DFT results

crystal & space group & theory & result \\
\hline
ScAgAl & P63/mmc & r²SCAN & states at the Fermi level per eV per atom of its element (Sc 3d) 1.13; states at the Fermi level per eV per atom of its element (Ag 4d) 0.10; states at the Fermi level per eV per atom of its element (Al 3p) 0.40 \\
BaMoF5 & P212121 & HSE & calculated band gap 4.02 eV \\